Calculated properties

According to DFT (r2SCAN), Ta3W2 (I4/mmm) has a conventional cell volume of 170.4 Å³ and a number of atoms in the cell of 10.
At the MACE-MPA-0 (machine-learned potential) level, GaIn₂N₃ (P3m1, No. 156) shows a volume of the conventional unit cell (12 atoms) of 176.1 Å³ and a volume per atom of 14.67 Å³.
At the DFT-PBEsol level, In₂K₂AsP (P1̄, No. 2) (remark: doubtful: it relaxed to a cell whose proportions differ from the given one's by over 8%) shows a unit cell volume of 352.8 Å³, a number of formula units Z of 2 and a volume per atom of 29.40 Å³.
According to hybrid DFT (HSE06), CdZn₃Be₂S₄Te₂ (P1, No. 1) has a unit-cell volume of 256.4 Å³ and a number of formula units Z of 1.
According to DFT (r2SCAN), Ge2TeS (P4/mmm) has a unit-cell volume of 93.50 Å³, a number of atoms in the cell of 4 and a volume per atom of 23.38 Å³.
According to r2SCAN+rVV10, BeBiCl₅ (C2/m, No. 12) has a cell volume V (28 atoms) of 770.0 Å³.
According to DFT (r2SCAN), Ca2BiInO6 (P21/c) has a volume of the conventional unit cell (Z = 2) of 264.0 Å³.
At the PET-OMAD-S (machine-learned potential) level, Al₂Ga₅In₃Sb₁₀ (Pm, No. 6) shows a unit-cell volume of 607.4 Å³ and a number of formula units Z of 1.
At the BEEF-vdW level, beryllium silicate (Be₂SiO₄) (R3̄, No. 148) shows a volume of the conventional unit cell (hexagonal axes) of 1148 Å³ and a number of formula units Z of 18.
At the DFT (r2SCAN) level, LaBiI2F (P-3m1) shows a unit-cell volume of 343.5 Å³, a number of atoms in the cell of 10 and a volume per atom of 34.35 Å³.
At the r2SCAN+U level, Mn₃O₂F₄ (P2₁/c, No. 14) shows a volume of the conventional unit cell of 207.9 Å³ and a number of formula units Z of 2.
At the DFT (r2SCAN) level, RbKAg2Cl6 (P-1) (remark: doubtful: two programs disagree under PBEsol) shows a cell volume (10 atoms) of 286.0 Å³.